Computed values

Q: What does r2SCAN meta-GGA give for hexagonal InCuLa [P-62m]?
A: The F_vib including zero-point energy at 50 K is 18 meV per atom, the F_vib including zero-point energy at 100 K is 11 meV per atom, the F_vib including zero-point energy at 200 K is -17 meV per atom, the F_vib including zero-point energy at 298 K is -57 meV per atom, the F_vib including zero-point energy at 600 K is -225 meV per atom and the F_vib including zero-point energy at 1000 K is -507 meV per atom.